DFT results

ordered Sr0.5Ca0.5O (R-3m, no. 166) by r2SCAN meta-GGA -> vibrational free energy (50 K) 47 meV/atom, vibrational free energy (100 K) 46 meV/atom, vibrational free energy (200 K) 35 meV/atom, vibrational free energy (298 K) 14 meV/atom, vibrational free energy (600 K) -88 meV/atom, vibrational free energy (1000 K) -281 meV/atom
Bi8K2Se13 (C2/m, no. 12), at a temperature of 300 K by r2SCAN+rVV10 -> frequency below which heat is carried in 100 nm grains (50%) 27 cm-1, frequency below which heat is carried in 100 nm grains (90%) 93 cm-1
Cr3Ru (Cmcm) by PET-OMat-S (machine-learned potential) -> shear modulus (Hill average) 92.45 GPa, Young's modulus (Hill average) 243.7 GPa, Poisson's ratio (Hill average) 0.318, longitudinal speed of sound in a polycrystal 6.308 km/s, transverse speed of sound in a polycrystal 3.259 km/s, elastic Debye temperature 471.1 K
Mg2Pd2Al (Immm), +1.5% uniaxial strain along [001], other dimensions held by DFT (PBEsol) -> lowest optical phonon at the zone centre (negative if imaginary) 85.99 cm⁻¹
Sn2MnSr2O8 (C2/m, no. 12) by r2SCAN+U -> electron effective mass 8.50 m_e
SiTeS (P21/c) by r2SCAN+rVV10 -> exfoliation energy 13.2 meV/Å², exfoliation energy 57 meV/atom, layer ionisation energy 5.87 eV
NpCeN2Te (I4mm, no. 107) by r2SCAN meta-GGA -> calculated least direct gap 0.56 eV, calculated band gap with spin-orbit coupling 0.43 eV
hcp Mn (P63/mmc, no. 194) by r2SCAN meta-GGA -> lowest optical phonon at the zone centre (negative if imaginary) -105.6 cm⁻¹
MoAg (Pm-3m) by WC -> density of states within about 0.2 eV of the Fermi level 1.375 states/eV per atom, mean Fermi velocity 3.996 10⁵ m/s
Na2SrCeCl8 (P2/m) by r2SCAN+rVV10 shifted to the HSE06 gap -> calculated onset above band gap 0.23 eV, onset of direct absorption at 10 per μm 3.33 eV, direct absorption at 589 nm 0.026 per μm, efficiency of an ideal solar cell 0.5 μm thick by direct absorption 13.5 %
K3H2F (Immm, no. 71), pressurized to 1.5 GPa by SG4 -> static dielectric constant 7
InCuSiS4 (I-4, no. 82) by r2SCAN meta-GGA -> hole mass (in the ab plane) 2.2 m_e, hole mass (along c) 1.6 m_e
Sn2Al3MnY3 (P-62m, no. 189) by MACE-MPA-0 (machine-learned potential) -> volume 22 Å³/atom
Eu3Ir2H12 (P-3m1) by r2SCAN meta-GGA -> mean Bader charge (Eu) 1.52 e, mean Bader charge (Ir) -0.01 e, mean Bader charge (H) -0.38 e
NaPbCuF6 (P312) by r2SCAN meta-GGA -> energy above hull 31 meV/atom, cohesive energy 3.75 eV/atom, density 5.18 g/cm³, formation energy with spin-orbit coupling -2.256 eV/atom
I-42d AgGaSe2(101) on Pa-3 RuSe2(100) by r2SCAN+rVV10 -> work of separation 0.64 J/m², shortest distance across 2.47 Å, interface dipole 0.47 eV
IrFeZr2 (P4/mmm, no. 123) by r2SCAN meta-GGA -> magnetic moment 0.2 μB/atom
Pbcm PbO(100) on I4/mmm Na2HgO2(001) by r2SCAN+rVV10 with HSE06 band edges -> valence offset (film less substrate) -0.51 eV, conduction offset (film less substrate) -0.40 eV
Co2CaB2 (I4/mmm, no. 139) by r2SCAN meta-GGA -> field gradient Vzz (Ca) -3.77 ×10²¹ V/m², field gradient's asymmetry (Ca) 0.00, quadrupole coupling size (Ca) 3.72 MHz, highest NQR line (Ca) 0.798 MHz, field gradient Vzz (Co) 2.53 ×10²¹ V/m², field gradient's asymmetry (Co) 0.00
Sn4Cu3PdLa2 (P-4m2, no. 115), 119Sn Mössbauer parameters by r2SCAN meta-GGA -> mean isomer shift against CaSnO3 or SnO2 1.83 mm/s
Ti3Te7 (P21/m, no. 11) by r2SCAN+rVV10 -> density 5.93 g/cm³, energy above competing phases 38 meV/atom, cohesive energy 3.94 eV/atom, states at Fermi level 0.42 per eV per atom
AlMnSi (I4mm, no. 107), Ga_Si, under the most favorable growth conditions for the defect by r2SCAN with HSE06 band edges -> formation energy with Fermi level at valence band top (charge 0) 1.46 eV, formation energy with Fermi level at valence band top (charge -1) 1.47 eV
InAu6Y2 (C2/m, no. 12) by r2SCAN meta-GGA -> mean Bader charge (Y) 1.81 e, mean Bader charge (Au) -0.71 e, mean Bader charge (In) 0.65 e
Ir9CoTi2 (P4/mmm, no. 123) by r2SCAN meta-GGA -> states at Fermi level with spin-orbit coupling 0.68 per eV per atom, cohesive energy with spin-orbit coupling 6.45 eV/atom
VMn2S6 (C2/m, no. 12) by HSE06 hybrid DFT -> calculated band gap 0.0 eV
Ga2MgSc2 (P4/mbm, no. 127) by r2SCAN meta-GGA -> density 4.24 g/cm³, energy above competing phases -8 meV/atom, cohesive energy 3.66 eV/atom, states at Fermi level 0.60 per eV per atom
Zr2MnS4 (Fd-3m), spins ferromagnetic by HSE06 hybrid DFT (remark: doubtful: it includes the strain energy of another functional's geometry) -> formation energy -1.5 eV/atom
La4AsP2O (Cmcm) by r2SCAN+rVV10 -> mean interband ε2 from 800 to 2500 nm 5.0
amorphous Sb15Se51S34 by r2SCAN+rVV10 (remark: a learned potential made the glass) -> mean Born charge (S) -0.69 e, mean Born charge (Sb) 2.97 e, mean Born charge (Se) -0.35 e
orthorhombic SiS2 (010) surface (Ibam, no. 72), S-terminated, with Si beneath by r2SCAN+rVV10 -> tensile surface stress averaged over directions 0.0 N/m
IrSnO4 (Cmmm, no. 65) by r2SCAN meta-GGA -> mean field temperature 247 K, Curie Weiss temperature 192 K, magnon bandwidth 337 meV
K4TlAt5 (I4/mmm) by r2SCAN+rVV10 -> volume 46 Å³/atom